Calculated properties

Compound	Symmetry	System	Functional	Remark	Effective mass of electrons [mₑ]	observed
SrCaCu2As2	P-3m1	-	DFT-r2SCAN	-	0.87	-
LaNiPuO6	P-31c	-	r²SCAN+U	-	39.00	-
Zn(HF)2(AsF6)2	P-1	-	r²SCAN+rVV10	-	0.82	-
Ta2SbO6F	Imma	-	HSE06 with spin-orbit coupling where it matters, over all directions	-	0.63	-
NbIrSi	F-43m	-	DFT (LDA)	-	0.18	-
RbNaAgH3	P21/m	-	DFT-r2SCAN	-	0.63	-
Na2H2P2O6·6H2O	C2/c	-	r²SCAN+rVV10	-	0.81	-
Ba2SH2	I4/mmm	-	DFT-PBEsol	-	0.50	-
Y2O2IBr	P4mm	-	r²SCAN+rVV10	-	1.90	-
Cs3Rb3Cl2Br4	C2	-	DFT (LDA)	-	0.38	-
KLiSnF6	P-31c	-	DFT-r2SCAN	-	0.80	-
NbSbO5	P4/nmm	-	DFT-r2SCAN	-	0.45	-
Na4LiNi5O10	C2/m	-	r²SCAN+U	-	3.00	-
corundum-type indium oxide	-	+4.5% shear, axes [1-100] and [11-20]	DFT-PBEsol	-	0.15	unstrained In2O3 (Ia-3): electron mass 0.3 m_e (density-of-states)
Ga2Al5As2Sb5	R3m	-	DFT-PBEsol	doubtful: the gap is so narrow that the bands may be inverted	0.07	-
VCdBr4	C2/m	-	HSE06+D3(BJ)	-	0.33	-